## CdZnTe2(110) contacted by Rh
r2SCAN with HSE06 band edges results
remark: this method failed a lab check: a barrier's change between two contacts on one III–V crystal; this method failed a lab check: a barrier's change between two nitrides or other such compounds on Si or Ge
electron barrier: 0.61 eV
hole barrier: 0.87 eV

## NbSe2/1L-HfSe2 contact
r2SCAN+rVV10 with HSE06 band edges results
remark: this method failed a lab check: a barrier's change between two contacts, against spectra
electron barrier: 0.888 eV
hole barrier: 0.248 eV

## Ti2AlN(0001) [P63/mmc] on a CdS(10-10) [P63mc] substrate
r2SCAN+rVV10 with HSE06 band edges results
remark: this method failed a lab check: a barrier's change between two metals on one substrate
electron barrier: 0.22 eV
hole barrier: 1.97 eV

## YbSi2(11-21) [P6/mmm] on a BAs(110) [F-43m] substrate
r2SCAN+rVV10 with HSE06 band edges results
remark: this method failed a lab check: a barrier's change between two metals on one substrate
electron barrier: 1.45 eV
hole barrier: 0.306 eV

## Ir(111) [Fm-3m] on a CaO(100) [Fm-3m] substrate
r2SCAN+rVV10 with HSE06 band edges results
remark: this method failed a lab check: a barrier's change between two metals on one substrate
electron barrier: 2.81 eV
hole barrier: 2.50 eV

## Ta(100) [Im-3m] on an AgAlTe2(101) [I-42d] substrate
r2SCAN+rVV10 with HSE06 band edges results
remark: this method failed a lab check: a barrier's change between two metals on one substrate
electron barrier: 0.749 eV
hole barrier: 1.21 eV

## AlP(001) contacted by ZrNi
r2SCAN with HSE06 band edges results
remark: this method failed its lab check
electron barrier: 0.61 eV
hole barrier: 1.64 eV

## Fm-3m Ag(100) on P42/mnm ZnSb2O6(100)
r2SCAN+rVV10 with HSE06 band edges results
remark: this method failed a lab check: a barrier's change between two metals on one substrate
electron barrier: -0.116 eV
hole barrier: 2.93 eV

## P-31m Ta2N(10-10) on P21/m ZrSe3(001)
r2SCAN+rVV10 with HSE06 band edges results
remark: this method failed a lab check: a barrier's change between two metals on one substrate
electron barrier: 0.0643 eV
hole barrier: 0.882 eV

## a-BaTiO3/InP insulator-semiconductor interface
r2SCAN with hybrid band edges results
remark: a learned potential made the glass; this method failed its lab check
electron barrier: 2.608 eV
hole barrier: 1.951 eV

## NbPd3(112) [I4/mmm] on a SnO2(101) [P42/mnm] substrate
r2SCAN+rVV10 with HSE06 band edges results
remark: this method failed a lab check: a barrier's change between two metals on one substrate
electron barrier: 0.137 eV
hole barrier: 2.72 eV

## PrMg(100) [Pm-3m] on a HfO2(001) [P42/nmc] substrate
r2SCAN+rVV10 with HSE06 band edges results
remark: this method failed a lab check: a barrier's change between two metals on one substrate; 4f levels left out
electron barrier: 1.31 eV
hole barrier: 5.00 eV

## a-Al2Ti2O7/SiGe insulator-semiconductor interface
r2SCAN with hybrid band edges results
remark: a learned potential made the glass; this method failed its lab check
electron barrier: 1.035 eV
hole barrier: 3.654 eV

## Pt(100) [Fm-3m] on a SrMnO3(100) [Pm-3m] substrate
r2SCAN+rVV10 with HSE06 band edges results
remark: this method failed a lab check: a barrier's change between two metals on one substrate
electron barrier: 0.381 eV
hole barrier: 1.57 eV

## Cmcm ZrGe2(010) on F-43m ZnSe(110)
r2SCAN+rVV10 with HSE06 band edges results
remark: this method failed a lab check: a barrier's change between two metals on one substrate
electron barrier: 0.85 eV
hole barrier: 1.49 eV

## CdS(10-10) contacted by Ru
r2SCAN with HSE06 band edges results
remark: this method failed a lab check: a barrier's change between two contacts on one III–V crystal; this method failed a lab check: a barrier's change between two nitrides or other such compounds on Si or Ge
electron barrier: -0.0341 eV
hole barrier: 2.20 eV
experiment: Ru on CdS: Schottky barrier for electrons 0.75 eV (in hydrogen)

## Pmmn RuB2(100) on Fm-3m PbF2(111)
r2SCAN+rVV10 with HSE06 band edges results
remark: this method failed a lab check: a barrier's change between two metals on one substrate
electron barrier: 1.83 eV
hole barrier: 3.59 eV

## PtSe2(0001) [P-3m1] on a Zn2SnO4(001) [Imma] [spinel (100)] substrate
r2SCAN+rVV10 with HSE06 band edges results
remark: this method failed a lab check: a barrier's change between two metals on one substrate
electron barrier: 1.20 eV
hole barrier: 1.61 eV

## Ti2AlN(0001) [P63/mmc] on a NaNO3(0001) [R-3c] substrate
r2SCAN+rVV10 with HSE06 band edges results
remark: this method failed a lab check: a barrier's change between two metals on one substrate
electron barrier: 0.61 eV
hole barrier: 4.53 eV

## WB(001) [I41/amd] on a SiC2N4(100) [Pn-3m] substrate
r2SCAN+rVV10 with HSE06 band edges results
remark: this method failed a lab check: a barrier's change between two metals on one substrate
electron barrier: 3.72 eV
hole barrier: 1.84 eV

## AlGaAs2(110) contacted by La3Sn7
r2SCAN with HSE06 band edges results
remark: this method failed its lab check
electron barrier: 1.08 eV
hole barrier: 0.66 eV

## Cu3Au(111)/1L-MoSe2 contact
r2SCAN+rVV10 with HSE06 band edges results
remark: this method failed a lab check: a barrier's change between two contacts, against spectra
electron barrier: 0.614 eV
hole barrier: 1.19 eV

## Hf3Si2(100) [P4/mbm] on a Ga2AsP(001) [P-4m2] [zincblende (100)] substrate
r2SCAN+rVV10 with HSE06 band edges results
remark: this method failed a lab check: a barrier's change between two metals on one substrate
electron barrier: 1.07 eV
hole barrier: 0.69 eV

## SiGe(110) contacted by Pd5B2
r2SCAN with HSE06 band edges results
remark: this method failed its lab check
electron barrier: 0.74 eV
hole barrier: 0.29 eV